{"compound": "Mg8SnSiGe2", "space_group": "I4/mmm", "method": "PET-OMat-S (machine-learned potential)", "volume of the conventional unit cell [Å³]": 549.0, "number of formula units Z": 2}
{"compound": "Li2CdGeO4", "space_group": "P2_1", "method": "HSEsol", "volume of the unit cell (Z = 2) [Å³]": 185.6, "volume per atom [Å³]": 11.60}
{"compound": "InAlBi2", "space_group": "R3m", "method": "GGA-PBEsol", "volume of the unit cell (hexagonal axes, 12 atoms) [Å³]": 416.6, "volume per atom [Å³]": 34.72}
{"compound": "Zn5SeTe4", "space_group": "Imm2", "method": "GGA-PBEsol", "volume of the unit cell (20 atoms) [Å³]": 531.8}
{"compound": "YScTa2N4O2", "space_group": "Cm", "method": "MACE-MPA-0 (machine-learned potential)", "volume of the unit cell (Z = 2) [Å³]": 246.4}
{"compound": "PdCuSn8", "space_group": "C222", "method": "MACE-MPA-0 (machine-learned potential)", "unit cell volume (Z = 2) [Å³]": 492.9}
{"compound": "NbV15P64", "space_group": "C2", "method": "r²SCAN", "cell volume (Z = 2) [Å³]": 2661}
{"compound": "SrPdAl", "space_group": "Cmcm", "method": "r²SCAN", "unit cell volume (Z = 4) [Å³]": 272.2, "volume per atom [Å³]": 22.68}
{"compound": "ZrCd3", "space_group": "Pm-3m", "method": "MS0", "unit cell volume [Å³]": 83.55, "number of formula units Z": 1, "volume per atom [Å³]": 20.89}
{"compound": "La2MnIn8", "space_group": "P4/mmm", "method": "r²SCAN", "cell volume (11 atoms) [Å³]": 285.6}
{"compound": "Li3Zn", "space_group": "Fm-3m", "method": "r²SCAN", "unit cell volume (Z = 4) [Å³]": 263.8}
{"compound": "rhombohedral Bi2Se3", "space_group": "R-3m", "method": "DFT-LDA", "volume of the conventional unit cell (hexagonal axes) [Å³]": 409.9, "number of atoms in the cell": 15}
{"compound": "CsRb2ReO4", "space_group": "I-4", "method": "DFT-LDA", "unit-cell volume [Å³]": 322.3, "number of atoms in the cell": 16}
{"compound": "Al4SbAs3", "space_group": "P2_1", "method": "HISS", "unit cell volume [Å³]": 355.0, "number of atoms in the cell": 16}
{"compound": "HfSi2C3", "space_group": "P6_3mc", "method": "r²SCAN", "unit cell volume (Z = 2) [Å³]": 145.3, "volume per atom [Å³]": 12.11}
{"compound": "Nb3Se2", "space_group": "R-3m", "method": "PET-OMat-S (machine-learned potential)", "volume of the conventional unit cell (hexagonal axes) [Å³]": 285.7, "number of formula units Z": 3}